r²SCANh run on pyrite-type tin dioxide (space group Pa-3) finished: total spin moment = 0.00 μB/formula unit
r²SCAN+U run on Ca₂MnAl₂Si₄BO₁₆ (space group P-1) finished: magnetic moment per formula unit = 0.00 μB
r²SCAN run on Tl₂MnHf₂S₆ (space group C2/m) finished: total magnetic moment = 0.00 μB/formula unit
LDA run on CdFeO₂ (space group P4/mmm) (remark: another spin order may be lower) finished: net magnetic moment = 3.00 μB/formula unit
r²SCAN+rVV10 run on Sc2SbTe (space group P63/mmc) finished: magnetic moment = 0.00 μB per formula unit
r²SCAN run on GeSi7 (space group P1) finished: net moment per formula unit = 0.00 μB
HSEsol run on Tl-2212 (Tl₂Ba₂CaCu₂O₈) (space group I4/mmm) (remark: in its own antiferromagnetic order) finished: total magnetic moment = 0.00 μB per formula unit
r²SCAN run on PbSnP₂S₆ (space group P2₁) finished: magnetic moment per formula unit = 0.00 μB
HSE run on lanthanum tantalum oxynitride (LaTaON₂) (space group Ima2) finished: magnetic moment = 0.00 μB/formula unit
LDA run on Mg₂CuHgO₄ (space group R3m) (remark: another spin order may be lower) finished: total spin moment per formula unit = 1.01 μB
r²SCAN+rVV10 run on LiTl3Np2Te6 (space group C2/m) finished: M_tot = 0.00 μB per formula unit
HSE run on Y₃CoAlS₇ (space group P6₃) (remark: doubtful: the run may have ended in a false, metastable or unconverged electronic or spin state; other calculations of this phase find no net moment) finished: M_tot = 1.00 μB per formula unit
optB88-vdW run on HfZrPtCo (space group F-43m) (remark: another spin order may be lower) finished: net magnetic moment = 0.51 μB/formula unit
PBE0 run on Zr₇Sn₁₆TcO₄₇F (space group Cm) (remark: the magnetic order is undecided) finished: net moment = 4.00 μB/formula unit
r²SCAN+U run on MnCrO₃ (space group P-1) (remark: the magnetic order is undecided) finished: net moment = 0.00 μB/formula unit
r²SCAN run on K₄(CO₃)(O₂) (space group P2₁) finished: total spin moment per formula unit = 0.00 μB
r²SCAN+U run on VW11O33 (space group P1) (remark: the magnetic order is undecided) finished: net moment per formula unit = 3.90 μB
HSE run on double perovskite Cs₂NaTbCl₆ (remark: other calculations of this phase find no net moment) finished: M_tot = 6.0 μB per formula unit
r²SCAN+rVV10 run on CuHg2Te2I (space group Cmc21) finished: total magnetic moment = 0.00 μB per formula unit
r²SCAN run on K₂Cu₃RuF₁₂ (space group C2) finished: magnetic moment = 0.00 μB per formula unit
r²SCAN run on W₇Mo₂Ge (space group R-3m) finished: net magnetic moment = 0.00 μB per formula unit
r²SCAN run on Ru₃Si (space group Pnma) finished: magnetic moment per formula unit = 0.00 μB
r²SCAN run on monoclinic Ga2S3 (space group Cc) finished: magnetic moment = 0.00 μB per formula unit
r²SCAN+rVV10 run on TlHg₂TcCl₈ (space group P-1) finished: total magnetic moment per formula unit = 0.00 μB
r²SCAN run on Nb6MoMn (space group I4/mmm) finished: M_tot = 0.00 μB per formula unit
HLE17 run on BaFe₂As₄O₁₄ (space group C2/c) (remark: not the ground state) finished: net magnetic moment = 10.00 μB/formula unit
r²SCAN0 run on CaRh₂O₄ (space group Pnma) finished: total spin moment = 0.00 μB per formula unit
r²SCAN+rVV10 run on Ag₂MgSnS₄ (space group Pc) finished: total magnetic moment = 0.00 μB/formula unit
r²SCAN+D4 run on P₄TeS₄ (space group P1) finished: total spin moment = 0.00 μB per formula unit
r²SCAN run on Ba₂CuCoN₂ (space group Cmcm) finished: total magnetic moment = 0.00 μB per formula unit
r²SCAN run on 413 MAX phase AlTi₄N₃ finished: total magnetic moment = 0.00 μB/formula unit
r²SCAN+U run on KBaMnFe₃O₇ (space group P6₃) finished: total spin moment = 0.00 μB/formula unit